Calculated properties

Compound	Symmetry	System	Method	Result
W	-	-	r²SCAN	density of states within about 0.2 eV of the Fermi level 0.402 states/eV per atom; mean Fermi velocity 8.567 10⁵ m/s
BeMgCa2Sb2H2	No. 156	periodic 1/1 multilayer	GLLB-SC	computed band gap 1.98 eV